Crystal & Symmetry & expt. & Method & Result \\
\hline
BaZnSe$_2$ & Pmc2$_1$ & - & r2SCAN+rVV10 & hull distance 94 meV atom⁻¹; cohesive energy 3.86 eV atom⁻¹; ρ$_{calc}$ 5.20 g/cm3 \\
CsCuPdF$_5$ & Imma & - & r2SCAN+U & hull distance 10 meV atom⁻¹; ρ$_{calc}$ 4.98 g/cm3 \\
Co$_2$Nb$_2$O$_7$ & C2/m & - & r2SCAN+U & hull distance 84 meV atom⁻¹; ρ$_{calc}$ 4.69 g/cm3 \\
Sc$_2$In$_3$NpSe$_6$ & C2/m & - & r2SCAN+rVV10 & hull distance 58 meV atom⁻¹; cohesive energy 4.44 eV atom⁻¹; ρ$_{calc}$ 5.98 g/cm3; energy of formation including the spin-orbit interaction -1.297 eV atom⁻¹ \\
Rb2S2 & Immm & Rb2S2 (phase not stated): density 2.79 g/cm³ & r2SCAN+rVV10 & hull distance 15 meV atom⁻¹; cohesive energy 3.04 eV atom⁻¹; ρ$_{calc}$ 2.68 g/cm3 \\
CaZnSbH & P3m1 & - & DFT (r2SCAN) & hull distance 0.0 meV atom⁻¹; cohesive energy 2.76 eV atom⁻¹; ρ$_{calc}$ 4.83 g/cm3; energy of formation including the spin-orbit interaction -0.652 eV atom⁻¹ \\
K$_3$Os(SO$_2$)(CN)$_4$·H$_2$O & P-1 & - & r2SCAN+rVV10 & hull distance 159 meV atom⁻¹; cohesive energy 5.04 eV atom⁻¹; ρ$_{calc}$ 3.00 g/cm3; energy of formation including the spin-orbit interaction -0.723 eV atom⁻¹ \\
CsRb$_2$Au$_3$ & P4/mmm & - & DFT (r2SCAN) & hull distance 19 meV atom⁻¹; cohesive energy 2.40 eV atom⁻¹; ρ$_{calc}$ 6.91 g/cm3; energy of formation including the spin-orbit interaction -0.259 eV atom⁻¹ \\
GaCrAsO$_6$ & P4$_2$nm & - & r2SCAN+U & hull distance 36 meV atom⁻¹; ρ$_{calc}$ 5.71 g/cm3 \\
Cs6CaS4 & P63mc & - & r2SCAN+rVV10 & hull distance 3 meV atom⁻¹; cohesive energy 3.24 eV atom⁻¹; ρ$_{calc}$ 3.72 g/cm3 \\
MgIn$_2$CrF$_6$ & I4/mmm & - & r2SCAN+U & hull distance 124 meV atom⁻¹; ρ$_{calc}$ 4.89 g/cm3 \\
Bi$_2$GeSe$_4$ & R3m & - & r2SCAN+rVV10 & hull distance 47 meV atom⁻¹; cohesive energy 3.19 eV atom⁻¹; ρ$_{calc}$ 7.01 g/cm3; energy of formation including the spin-orbit interaction -0.270 eV atom⁻¹ \\